First-principles data

DFT (r2SCAN) predicts that TmAuGe in P63mc has a L* (CIELAB colour) of 80, an a* of -2, a CIELAB b* of -4 and a CIELAB chroma C* of 4.

DFT (r2SCAN) gives Rh3ScP2 in C2/m a L* (CIELAB colour) of 77, an a* of -1, a CIELAB b* of 3 and a CIELAB chroma C* of 3.